DFT results

Ba2InGa2Sb4 (C2/m) | r2SCAN+rVV10 | mean imaginary dielectric constant ε₂ due to interband transitions at wavelengths of 800 to 2500 nm: 20